AlHTe (P21/c)
functional: PET-MAD, harmonic, at constant volume, on a structure that the potential relaxed and DFT didn't
constant-volume heat capacity CV at 298 K (MLIP, harmonic approximation): 52.5 J/(mol K)

Sn2Rh (Fm-3m)
functional: PBEsol+DMFT
linear specific heat coefficient γ: 2.742 mJ/(mol K²)

Ir6CrHf (P4/mmm), same cell size and shape as HfCrPt6
functional: PBEsol+DMFT
linear specific heat coefficient γ: 18.848 mJ/(mol K²)

AlZn2Te4 (P-42m)
functional: r2SCAN+rVV10
hull distance: 102 meV per atom
E_coh per atom: 2.85 eV per atom
electronic DOS g(EF): 0.73 per eV per atom
bare Sommerfeld coefficient: 12.04 mJ/(mol K²)
crystal density: 5.34 g cm⁻³
formation energy with SOC: -0.406 eV per atom

ZnAu4Cu5 (C2/m)
functional: r2SCAN meta-GGA
hull distance: 11 meV per atom
E_coh per atom: 3.54 eV per atom
electronic DOS g(EF): 0.30 per eV per atom
bare Sommerfeld coefficient: 7.0 mJ/(mol K²)
crystal density: 13.71 g cm⁻³
formation energy with SOC: -0.090 eV per atom

Th4BTe2Se (P2/m)
functional: r2SCAN+rVV10
hull distance: 0.0 meV per atom
E_coh per atom: 6.14 eV per atom
electronic DOS g(EF): 0.61 per eV per atom
bare Sommerfeld coefficient: 11.60 mJ/(mol K²)
crystal density: 9.48 g cm⁻³
formation energy with SOC: -1.203 eV per atom

ZnCu3Ti (Cmcm)
functional: r2SCAN meta-GGA
hull distance: 22 meV per atom
E_coh per atom: 3.70 eV per atom
electronic DOS g(EF): 0.28 per eV per atom
bare Sommerfeld coefficient: 3.35 mJ/(mol K²)
crystal density: 7.91 g cm⁻³

amorphous Sb17Sn5Se78
functional: r2SCAN+rVV10
remark: a learned potential made the glass
vibrational contribution to the entropy at 300 K: 5.40 k_B per atom
vibrational zero-point energy: 22.9 meV per atom

Ti3Hf (R-3m), double counting: fixed, bands: pbesol, kelvin: 600
functional: PBEsol+DMFT at 600 K with a fixed double counting
magnetic-ion share of the DMFT DOS at the gap edge where that share is smaller (0 if gapless or if a wide band sets the gap): 0.00 %
electronic heat capacity coefficient by DMFT: 24.8 mJ/(mol K²)

Cr2AlTl2S6 (C2/m)
functional: r2SCAN meta-GGA
hull distance: 58 meV per atom
E_coh per atom: 3.84 eV per atom
electronic DOS g(EF): 0.24 per eV per atom
bare Sommerfeld coefficient: 6.3 mJ/(mol K²)
crystal density: 5.17 g cm⁻³
formation energy with SOC: -0.859 eV per atom

W2ZrN4 (Cc)
functional: first-order quasi-harmonic phonons in HSE06 (with r2SCAN's k-mesh correction)
orientationally averaged CLTE at T = 300 K calculated with HSE06: 3.4 ppm/°C
average linear CTE (300–1000 K, HSE06): 4.4 ppm/°C
thermodynamic Grüneisen parameter at 300 K calculated with the HSE06 hybrid functional: 1.16
thermal pressure coefficient γV at 300 K calculated with HSE06: 2.87 MPa/K
HSE06 bulk modulus (Reuss average) at 300 K: 280.1 GPa
isobaric molar heat capacity at 300 K using the HSE06 hybrid functional: 119.7 J/(mol K)

Ga2GeO4 (Ama2)
functional: r2SCAN meta-GGA
vibrational entropy at 50 K: 13.3 J/(mol K)
vibrational entropy at 100 K: 43.4 J/(mol K)
vibrational entropy at 200 K: 102.2 J/(mol K)
vibrational entropy at 298 K: 149.8 J/(mol K)
vibrational entropy at 600 K: 254.1 J/(mol K)
vibrational entropy at 1000 K: 338.8 J/(mol K)